First-principles data

orthorhombic VNbTa<sub>2</sub>S<sub>8</sub> (space group Pmm2) was studied in r2SCAN+rVV10, where its cell volume V (Z = 1) equals 232.9 Å³ and its volume per atom equals 19.41 Å³.
SnGe5Se3Te2S (space group Cm) was studied in PET-OMat-S (machine-learned potential), where its cell volume (24 atoms) equals 623.1 Å³.
Within DFT-PBEsol, trigonal Zn<sub>2</sub>CdMgS<sub>4</sub> (space group P3m1) is found to have a conventional cell volume of 173.7 Å³ and a number of atoms in the cell of 8.
Within r2SCAN+rVV10, orthorhombic Bi<sub>6</sub>Al<sub>2</sub>Sr<sub>5</sub> (space group Pbam) is found to have a unit-cell volume (26 atoms) of 894.7 Å³.
Mg3(SO4)2(SeO4) (space group Cmcm) was studied in DFT-r2SCAN, where its volume of the unit cell equals 820.1 Å³ and its number of atoms in the cell equals 72.
Within PET-OMat-S (machine-learned potential), tetragonal CuAu<sub>2</sub>SiTe<sub>4</sub> (space group I-4) is found to have a volume of the unit cell (16 atoms) of 461.4 Å³ and a volume per atom of 28.84 Å³.
Within DFT-r2SCAN, orthorhombic HgSr<sub>4</sub>Si (space group Pmn2<sub>1</sub>) is found to have a unit cell volume (12 atoms) of 430.6 Å³ and a volume per atom of 35.88 Å³.
tetragonal PtCs<sub>2</sub>H<sub>2</sub> (space group I4/mmm) was studied in DFT-r2SCAN, where its cell volume V equals 264.7 Å³ and its number of formula units Z equals 2.
Within MACE-MPA-0 (machine-learned potential), rhombohedral Lu<sub>2</sub>AsBi (space group R-3m) is found to have a volume of the unit cell (hexagonal axes) of 315.8 Å³ and a number of atoms in the cell of 12.
Within DFT-r2SCAN, rhombohedral LiScSTe (space group R-3m) is found to have a unit cell volume (hexagonal axes) of 540.9 Å³, a number of atoms in the cell of 24 and a volume per atom of 22.54 Å³.
Within DFT-PBEsol, trigonal Sn<sub>5</sub>ZrO<sub>3</sub> (space group P31m) is found to have a volume of the unit cell of 201.7 Å³, a number of atoms in the cell of 9 and a volume per atom of 22.41 Å³.
1T-TaS2 (space group P-3m1) was studied in PBE+D3(BJ), where its cell volume V (3 atoms) equals 55.46 Å³.